{"compound": "CaMg₈Ga₄", "space_group": "I4/mmm, #139", "method": "DFT (r2SCAN)", "hyperbolic bandwidth [eV]": 0.00, "⟨ε_2^inter⟩ (800–2500 nm)": 53}
{"compound": "BaS₂ (barium disulfide)", "space_group": "C2/c, #15", "system": "vacancy on the sulfur sublattice (V_S)", "method": "r2SCAN+rVV10 with HSE06 band edges", "(−4/0) transition level above the valence band [eV]": 1.94, "(−4/0) transition level below the conduction band [eV]": 0.77}
{"compound": "Ag₂SiS₃", "space_group": "P2₁/c, #14", "method": "r2SCAN+rVV10", "average volume per atom [Å3/atom]": 20.9}
{"compound": "PrY₃S₆", "space_group": "P2₁/m, #11", "method": "hybrid DFT (HSE06)", "remark": "4f levels left out", "computed lowest direct bandgap [eV]": 1.81}
{"compound": "Y6SnTe5", "space_group": "C2/m", "method": "r2SCAN+rVV10", "plasma frequency ω_p [eV]": 4.25, "square root of the mean-square Fermi velocity [×10⁵ m/s]": 6.57, "product of resistivity and mean free path [×10⁻¹⁶ Ω m²]": 18.8, "minimum plasma frequency [eV]": 3.98, "largest principal value of ω_p [eV]": 4.41, "ρ_0λ along the best axis [×10⁻¹⁶ Ω m²]": 17.4}
{"compound": "C₃₄H₂₂N₂S₆", "space_group": "P1̄, #2", "method": "r2SCAN+rVV10", "S 3p orbital occupancy per atom": 4.0, "sulfur 3p band centre (filled states only, valence band top at zero) [eV]": -2.91}
{"compound": "ZrIn2Al", "space_group": "I4/mmm", "method": "PET-OMat-S (machine-learned potential)", "average volume per atom [Å3/atom]": 21.0}
{"compound": "SmPaGe₂O₈", "space_group": "I4̄m2, #119", "method": "DFT (r2SCAN)", "ab-plane hole mass [m₀]": 1.0, "effective hole mass along the crystallographic c axis [m₀]": 11}
{"compound": "ScZnGa₆", "space_group": "Cmmm, #65", "method": "DFT (r2SCAN)", "average Sc Bader charge [e]": 1.43, "average Zn Bader charge [e]": -0.08, "average Ga Bader charge [e]": -0.23}
{"compound": "Ge₃Si₂C", "space_group": "P3m1, #156", "system": "neutral silicon-on-germanium antisite (Si_Ge) (next to 1 C), 54-atom cell", "method": "DFT (r2SCAN)", "density of states N(E) averaged over approximately E_F ± 0.4 eV [states/eV per atom]": 0.088}
{"compound": "BaZr2F10", "space_group": "C2/c", "system": "self-trapped hole", "method": "DFT (r2SCAN)", "energy gain of the trapped state over the delocalized state [eV]": 2.28, "level energy relative to the VBM (E − E_VBM) [eV]": 5.18, "lattice deformation energy [eV]": 2.90}
{"compound": "MnPd₂In", "space_group": "Fm3̄m, #225", "system": "+3% biaxial strain in the (001) plane", "method": "DFT (PBEsol)", "atomic orbital magnetic moment (most magnetic element) [Bohr magnetons]": 0.009, "E_strained − E_unstrained [meV/atom]": 3.801, "half-trace of the in-plane stress tensor (compression negative) [GPa]": 0.728}
{"compound": "Na₂ZnGeO₄", "space_group": "Pc, #7", "method": "DFT (r2SCAN)", "remark": "signs depend on the cell's orientation", "piezoelectric coefficient d31 [pC/N]": 0.4, "piezoelectric coefficient d32 [pC/N]": -0.5, "piezoelectric coefficient d33 [pC/N]": 0.0, "piezoelectric coefficient d35 [pC/N]": -7.4}
{"compound": "HfZrBiP", "space_group": "P6₃mc, #186", "method": "DFT (r2SCAN)", "imaginary dielectric function ε_2 (interband only) at 0.5 eV": 54, "imaginary dielectric function ε_2 (interband only) at 0.75 eV": 44, "imaginary dielectric function ε_2 (interband only) at 1 eV": 33, "imaginary dielectric function ε_2 (interband only) at 1.25 eV": 27, "imaginary dielectric function ε_2 (interband only) at 1.5 eV": 22, "imaginary dielectric function ε_2 (interband only) at 2 eV": 17}
{"compound": "BaLaSn₂O₆", "space_group": "Fm3̄m, #225", "method": "DFT (PBEsol)", "isotropic shear modulus μ (Hill approximation) [GPa]": 71.94, "Hill-averaged Young's modulus [GPa]": 182.8, "C11 [GPa]": 254.4, "C12 [GPa]": 71.78, "C44 [GPa]": 61.29, "polycrystalline Poisson's ratio ν (Hill average)": 0.270}
{"compound": "Cu(SO₄)₂", "space_group": "C2/m, #12", "method": "r2SCAN+rVV10", "Néel temperature T_N [K]": 6.0, "magnetic transition temperature from mean-field theory (MFT) [K]": 13, "paramagnetic Curie–Weiss temperature [K]": 9.9, "spin-wave bandwidth [meV]": 12, "spin-wave velocity v_sw (maximum) [km s⁻¹]": 1.5, "spin-wave velocity along the slowest direction [km s⁻¹]": 0.52}